| compound | symmetry | method | remark | result |
|---|---|---|---|---|
| δ′-Ti2N | I41/amd | PBEsol | - | unit-cell volume 148.1 Å³; number of formula units Z 4 |
| gamma-H4NI | - | PET-MAD-S 1.6+D3(BJ) (machine-learned potential) | - | cell volume (Z = 2) 157.1 Å³; volume per atom 13.09 Å³ |
| Sr2SnSiO6 | P21, No. 4 | PBEsol | - | conventional cell volume (20 atoms) 303.8 Å³; volume per atom 15.19 Å³ |
| Cs2InBr3Cl2 | Cm, No. 8 | HSE06 | doubtful: this method may have relaxed the cell to another structure than the given one | unit-cell volume 680.5 Å³; number of atoms in the cell 16 |